We ran DD-RSH-CAM on a native As interstitial (As_i) in stibioclaudetite (SbAsO3) (remark: further charges may be stable) and found that its transition level ε(3+/0) measured from the VBM is 2.29 eV, its transition level ε(3+/0) measured down from the CBM is 3.09 eV, its transition level ε(0/1-) measured from the VBM is 3.94 eV and its transition level ε(0/1-) measured down from the CBM is 1.44 eV.